* CaCu3Ga2Ta2O12 in Pn-3: r²SCAN shear modulus 111 GPa, elastic modulus 286 GPa, Poisson ratio (ν) 0.28, ρ_calc 7.40 g/cm³, K 221 GPa, A_U 0.02
* Sc4Rh2PtZn in #166: r²SCAN shear modulus 51.4 GPa, elastic modulus 136 GPa, Poisson ratio (ν) 0.33, ρ_calc 7.77 g/cm³, K 130 GPa, A_U 0.04
* MnCo3Ga2 in #164: r²SCAN shear modulus 84.5 GPa, elastic modulus 219 GPa, Poisson ratio (ν) 0.29, ρ_calc 8.85 g/cm³, K 175 GPa, A_U 2.2
* Ba2Sr(BO3)2 in #166: r²SCAN shear modulus 31.5 GPa, elastic modulus 83.9 GPa, Poisson ratio (ν) 0.33, ρ_calc 4.83 g/cm³, K 75.0 GPa, A_U 0.62
* Al4Sb3As in I-42m: r2SCAN+rVV10 shear modulus 35 GPa, elastic modulus 88 GPa
* Nb3GaC2 in #194: r²SCAN shear modulus 140 GPa, elastic modulus 346 GPa
* Mg4AuGa in #123: r²SCAN shear modulus 18.6 GPa, elastic modulus 49.8 GPa, Poisson ratio (ν) 0.34, ρ_calc 4.57 g/cm³, K 52.1 GPa, A_U 0.20
* B2 ScRu in Pm-3m: r²SCAN shear modulus 59 GPa, elastic modulus 156 GPa [experiment: Young's modulus = 155 GPa (B2)]